{"formula": "monoclinic WSnKCs4O3F9", "sg": "Pm, no. 6", "xc": "DFT-r2SCAN", "electron self-trapping energy [eV]": 1.62, "energy of the self-trapped electron level below the conduction band edge [eV]": 3.65, "small electron polaron binding energy on a metal or metalloid site [eV]": 1.62}